DFT results

Formula & Symmetry & Method & Result \\
\hline
CaSbS$_{2}$Br & No. 12 & r2SCAN+D3(BJ) & conventional cell volume 530.7 Å³; number of formula units Z 4 \\
BaSrCdLaTe4 & P2/m & PET-OMat-S (machine-learned potential) & cell volume V (8 atoms) 296.0 Å³ \\
Sc$_{2}$Al$_{3}$InN$_{6}$ & No. 12 & DFT-PBEsol & volume of the unit cell 245.1 Å³; number of atoms in the cell 24 \\
NbVAu$_{2}$Al$_{2}$ & No. 12 & r2SCAN+D3(BJ)-ATM & unit cell volume 192.3 Å³; number of atoms in the cell 12; volume per atom 16.03 Å³ \\
Zr$_{2}$SnTiO$_{8}$ & No. 121 & MACE-MPA-0 (machine-learned potential) & unit cell volume 274.1 Å³; number of formula units Z 2 \\
Li$_{2}$IrTeSe$_{5}$ & No. 14 & r2SCAN+rVV10 & unit-cell volume 755.3 Å³; number of formula units Z 4; volume per atom 20.98 Å³ \\
Tl$_{2}$TaSCl$_{5}$ & No. 107 & DFT-HSE06 & unit cell volume 516.2 Å³; number of atoms in the cell 18 \\
CuMnO2 & P-1 & DFT-r2SCAN & cell volume 45.88 Å³; number of atoms in the cell 4 \\
Cs2Li2ZrSe4 & C222 & DFT-PBEsol & volume of the unit cell (18 atoms) 555.9 Å³ \\
HoMnGe & No. 62 & DFT-r2SCAN & volume of the unit cell (12 atoms) 235.6 Å³ \\
MgZnSSe & No. 156 & DFT-PBE & conventional cell volume (4 atoms) 93.53 Å³ \\
Ba2ZrTaO6 & P4/mmm & MACE-MPA-0 (machine-learned potential) & unit cell volume (10 atoms) 147.7 Å³ \\